crystal, space group, functional, result
AcCoC2, Amm2, DFT-r2SCAN, total magnetic moment 0.00 μB per formula unit
Fe7Ni, Im-3m, PBEsol+SOC, magnetic moment 18.23 μB/formula unit
rhombohedral LaBiAl2O6, R3, DFT-HSE06, net moment 0.00 μB/formula unit
orthorhombic silicon monotelluride (SiTe), Cmc21, r²SCAN+rVV10, net magnetic moment per f.u. 0.00 Bohr magnetons